Computed values

formula	space group	method	result
C2H6N10O2	P-1, triclinic	vdW-DF3-opt2	conventional cell volume (Z = 1) 172.3 Å³
LiAg5Br8	I-4	r²SCAN+rVV10	volume of the unit cell (Z = 2) 699.4 Å³; volume per atom 24.98 Å³
Be3HgTe2S2	Cmm2, orthorhombic	r²SCAN+rVV10	conventional cell volume (16 atoms) 333.8 Å³; volume per atom 20.86 Å³
Zn3Bi2	Pn-3m, cubic	LDA	conventional cell volume 255.3 Å³; number of formula units Z 2
YZrTi2P2	I4mm, tetragonal	HSE12s	cell volume V 209.7 Å³; number of atoms in the cell 12; volume per atom 17.47 Å³
Ru3Zn	I4/mmm, tetragonal	PBEsol	volume of the conventional unit cell (8 atoms) 106.5 Å³; volume per atom 13.31 Å³
L12 Pd3Sn	-	RPBE	unit cell volume 67.48 Å³; number of atoms in the cell 4
Pb2CGe	P-4m2, tetragonal	r2SCAN	volume of the unit cell (4 atoms) 101.2 Å³
MoO2Cl2·H2O	Pmn2_1, orthorhombic	r²SCAN+D4	volume of the unit cell 244.0 Å³; number of atoms in the cell 16
BaNi2P2	I4/mmm, tetragonal	PBE	unit cell volume (Z = 2) 187.1 Å³; volume per atom 18.71 Å³
AgCuHgGeS4	Ama2, orthorhombic	r2SCAN	cell volume V 697.9 Å³; number of formula units Z 4; volume per atom 21.81 Å³
Mg2Ru3O8	C2/m, monoclinic	SevenNet-l3i5 (machine-learned potential)	unit cell volume (26 atoms) 293.1 Å³
Sr5Ca3Ni2S12	R32	HSE06	volume of the unit cell (hexagonal axes) 1520 Å³; number of formula units Z 3
Co2ClF3	R-3m	r²SCAN+U	unit cell volume (hexagonal axes) 559.1 Å³; number of atoms in the cell 36; volume per atom 15.53 Å³
Ca3Mg3Sb4	R3m	r2SCAN	cell volume V (hexagonal axes) 884.7 Å³; number of formula units Z 3; volume per atom 29.49 Å³
BiO2	I41/a	r²SCAN+D4	unit-cell volume 338.2 Å³; number of atoms in the cell 24
V3Mo(PO4)6	P1	r²SCAN+U	volume of the conventional unit cell (Z = 1) 437.2 Å³
Sr2SeI2	P-3m1, trigonal	PBE	volume of the unit cell 214.9 Å³; number of atoms in the cell 5
antifluorite diiridium phosphide	-	PBE	unit cell volume 174.5 Å³; number of formula units Z 4
HgMg2ZnTe4	Pmm2, orthorhombic	AM05	cell volume (8 atoms) 261.0 Å³; volume per atom 32.62 Å³
NaBaLaI6	P3, trigonal	PBEsol	unit cell volume 330.3 Å³; number of formula units Z 1
La3GaBr3	Pm-3m, cubic	PBE	unit cell volume (Z = 1) 232.0 Å³
Ga2Al2AsP3	Fmm2, orthorhombic	PET-MAD-S 1.6 (machine-learned potential)	unit cell volume 671.4 Å³; number of atoms in the cell 32; volume per atom 20.98 Å³
Zr4Cr4Si7	I4/mmm, tetragonal	r2SCAN	cell volume 918.0 Å³; number of formula units Z 4